DFT results

Formula & Space group & Functional & Result \\
\hline
ordered ReSi$_{0.5}$Ge$_{0.5}$ & P2$_{1}$, #4 & PET-OMat-S (machine-learned potential) & volume of the conventional unit cell (8 atoms) 116.0 Å³ \\
Cs2La2ZnCdTe6 & Amm2 & r2SCAN+SOC & volume of the conventional unit cell 968.9 Å³; number of atoms in the cell 24 \\
CsI & P6$_{3}$/mmc, #194 & hybrid DFT (HSE06) & volume of the conventional unit cell (4 atoms) 238.7 Å³ \\
Hf$_{4}$N & Cmmm, #65 & SCAN+rVV10 & volume of the conventional unit cell 179.6 Å³; number of formula units Z 2 \\